Within r²SCAN, tin-119 Mössbauer spectra of CeNiSn (P6_3/mmc) is found to have an isomer shift against CaSnO3 or SnO2 (Sn) of 1.83 mm/s, a quadrupole splitting (Sn) of -1.31 mm/s, a field gradient Vzz (Sn) of 15.8 ×10²¹ V/m² and a field gradient's asymmetry (Sn) of 0.00.
Tin-119 Mössbauer spectra of Co4SnSe8 (F-43m) was studied in r²SCAN, where its isomer shift against CaSnO3 or SnO2 (Sn) equals 1.95 mm/s and its quadrupole splitting (Sn) equals 0.00 mm/s.
Within r2SCAN+rVV10, tin-119 Mössbauer spectra of Ag2SnSbSe4 (I4/mmm) is found to have an isomer shift against CaSnO3 or SnO2 (Sn) of 3.15 mm/s, a quadrupole splitting (Sn) of 0.27 mm/s, a field gradient Vzz (Sn) of -3.26 ×10²¹ V/m² and a field gradient's asymmetry (Sn) of 0.00.